Task: estimate the r2SCAN+rVV10 with HSE06 band edges result for P63/mmc La(0001) on Pnma YScO3(110) (remark: this method failed a lab check: a barrier's change between two metals on one substrate).
Answer: electron barrier 1.86 eV and hole barrier 4.45 eV

Q: What does r2SCAN+rVV10 give for ZnSb(010) covered by HfH2(101)?
A: The shortest distance across is 2.17 Å and the interface dipole is -0.49 eV.

Task: estimate the r2SCAN+rVV10 result for monoclinic Rb3TlNp2Te6 (space group #12).
Answer: field gradient Vzz (Tl) -1.66 ×10²¹ V/m² and field gradient's asymmetry (Tl) 0.59

Task: estimate the r²SCAN result for tetragonal SrCu2Ge2 (space group #139).
Answer: shear modulus 47.9 GPa, Young's modulus 120 GPa, Poisson ratio 0.25, density 6.49 g/cm³, hydrostatic bulk modulus 80.4 GPa and universal anisotropy index 0.22

Task: estimate the r2SCAN+rVV10 result for K2PtCl6-type Rb2TiCl6.
Answer: electron density of states mass 9.1 m_e, effective density of conduction states at 300 K 6.9e+20 per cm³, distance to the next conduction band 0.00 eV, hole mass 2.0 m_e, hole density of states mass 7.5 m_e and effective density of valence states at 300 K 5.1e+20 per cm³

Task: estimate the r²SCAN result for cubic Ru2Zn3 (space group #213).
Answer: mean Bader charge (Ru) -0.38 e and mean Bader charge (Zn) 0.25 e

Task: estimate the r2SCAN+rVV10 result for monoclinic Rb3LaNp2Te6 (space group #12).
Answer: nearest neighbours (Np–Te) 3.18 Å, nearest neighbours (La–Te) 3.23 Å and nearest neighbours (Rb–Te) 3.61 Å

Q: What does r2SCAN+rVV10 shifted to the HSE06 gap give for monoclinic C16H14BaO8 (space group #15)?
A: The refractive index at 589 nm (at 48° from c) is 1.54, the refractive index at 589 nm (along b) is 1.83 and the refractive index at 589 nm (at 37° from a) is 1.92.

Q: What does SCAN+rVV10 give for trigonal PtSnTe3S (space group #156) (+1% [11-20] uniaxial strain, lateral dimensions fixed)?
A: The density of states within about 0.2 eV of the Fermi level is 0.426 states/eV per atom, the energy relative to the unstrained cell is 0.938 meV/atom and the uniaxial stress, positive in tension is 1.142 GPa.

Task: estimate the r²SCAN result for tetragonal YRhIr2B (space group #123).
Answer: states at Fermi level with spin-orbit coupling 0.59 per eV per atom and cohesive energy with spin-orbit coupling 6.39 eV/atom

Task: estimate the r2SCAN+rVV10 result for monoclinic Rb2YPuS4 (space group #10).
Answer: hole mass (along b) 0.56 m_e, hole mass (at 6° from a) 2.5 m_e and hole mass (at 6° from the normal to the ab plane) 14 m_e

Q: What does r²SCAN give for Y5Al3C4 (space group P4/mbm)?
A: The mean phonon frequency (Y) is 165 cm-1, the mean phonon frequency (Al) is 275 cm-1 and the mean phonon frequency (C) is 456 cm-1.

Task: estimate the r2SCAN+rVV10 result for rhombohedral FrGdPo2 (space group #166).
Answer: distance to the next valence band of its spin 0.00 eV

Q: What does r²SCAN give for orthorhombic NiPt3 (space group #25)?
A: The plasma frequency is 5.92 eV, the rms Fermi velocity is 4.10 ×10⁵ m/s, the resistivity times mean free path is 6.79 ×10⁻¹⁶ Ω m², the lowest plasma frequency is 4.68 eV, the highest plasma frequency is 7.04 eV and the resistivity times mean free path along best axis is 5.03 ×10⁻¹⁶ Ω m².

Q: What does r²SCAN give for InB4O7 (space group Pmn21) (at 600 K)?
A: The median free path (heat carriers) is 2.6 nm, the median speed (heat carriers) is 3.0 km/s and the median lifetime (heat carriers) is 0.87 ps.

Task: estimate the r2SCAN+rVV10 shifted to the HSE06 gap result for rhombohedral Cs4La3ErS8 (space group #166).
Answer: refractive index at 589 nm (across c) 2.28 and refractive index at 589 nm (along c) 2.19

Task: estimate the r²SCAN result for Th3Co2Tl2 (space group Cmmm).
Answer: formation energy -0.22 eV per atom

Q: What does DFT-LDA give for TaPt4S7Se3 (space group P3m1)?
A: The density of states within about 0.4 eV of the Fermi level is 0.230 states/eV per atom.

Task: estimate the HSE result for cubic BaSi2S5 (space group #227).
Answer: theoretical band gap 3.69 eV

Q: What does r2SCAN+SOC give for tetragonal MnAg4Au5 (space group #123)?
A: The orbital moments (spins along c, Mn) is -0.004 μB and the orbital moments (spins along a, Mn) is -0.010 μB.

Task: estimate the r²SCAN result for TaNb4Se2S2 (space group C2/m).
Answer: mean Bader basin volume (Ta) 15.6 Å³, mean Bader basin volume (Nb) 14.6 Å³, mean Bader basin volume (Se) 23.9 Å³ and mean Bader basin volume (S) 20.2 Å³

Task: estimate the r²SCAN result for Al11S16 (space group P-4m2).
Answer: formation energy -1.21 eV per atom

Q: What does EV93 give for monoclinic Mn6ZnSn (space group #6)?
A: The density of states within about 0.2 eV of the Fermi level is 0.894 states/eV per atom, the spin polarisation near the Fermi level is -6.50 % and the largest spin moment on one atom is 2.675 μB.

Q: What does r²SCAN give for Sr3Ni4Cu4 (space group I-43m)?
A: The shear modulus is 34.8 GPa, the Young's modulus is 90.4 GPa, the Poisson ratio is 0.30, the density is 6.19 g/cm³, the hydrostatic bulk modulus is 75.2 GPa and the universal anisotropy index is 0.04.

Task: estimate the r²SCAN result for orthorhombic Sc2Sn3 (space group #43).
Answer: shear modulus 20.7 GPa, Young's modulus 56.5 GPa, Poisson ratio 0.37, density 6.37 g/cm³, hydrostatic bulk modulus 70.4 GPa and universal anisotropy index 1.5

Task: estimate the r2SCAN+U result for monoclinic V3O7 (space group #15) (600 K).
Answer: cubic forces at classical thermal displacements percent of harmonic 21, four phonon percent of heat carrying phonons scattering 23 and tunnelling percent of conductivity 45

Task: estimate the r2SCAN+rVV10 result for triclinic C18H13Br3N2O (space group #2).
Answer: electron mass (at 13° from the normal to the bc plane) 2.5 m_e and electron mass (at 11° from c) 12 m_e

Q: What does r2SCAN+rVV10 give for Ga2CrS4 (space group P-1) (at 300 K)?
A: The frequency below which heat is carried (50%) is 67 cm-1 and the frequency below which heat is carried (90%) is 122 cm-1.

Task: estimate the HSE06+SOC result for tetragonal HfZr2Pd4Sb4 (space group #121).
Answer: undoped Seebeck coefficient with scattering by density of states (600 K) -530 μV/K and undoped Seebeck coefficient with scattering by density of states (900 K) -337 μV/K

Task: estimate the r²SCAN result for trigonal MgZn4Se5 (space group #156).
Answer: bulk modulus 61 GPa

Task: estimate the DFT-LDA result for IrRhCoCu (space group P3m1) (spins tetrahedral).
Answer: density of states within about 0.4 eV of the Fermi level 1.437 states/eV per atom and largest spin moment on one atom 1.432 μB

Q: What does r2SCAN+rVV10 give for triclinic C2H5KN3O3PS2 (space group #2)?
A: The bulk over shear modulus is 1.74, the longitudinal sound speed is 3.79 km/s, the transverse sound speed is 2.16 km/s, the mean sound speed is 2.40 km/s, the Debye temperature is 305 K and the minimum lattice thermal conductivity is 0.82 W/(m K).